{"formula": "MoF3", "sg": "Pm-3m", "xc": "r2SCAN linear response", "magnon bandwidth from linear-response theory [meV]": 101, "linear-response Curie–Weiss temperature Θ_CW [K]": -520, "magnon velocity from linear response [km s⁻¹]": 36.3}
{"formula": "NaFeAs", "sg": "P4/nmm", "xc": "r2SCAN linear response", "magnon bandwidth from linear-response theory [meV]": 283, "linear-response Curie–Weiss temperature Θ_CW [K]": -695, "magnon velocity from linear response [km s⁻¹]": 83.9}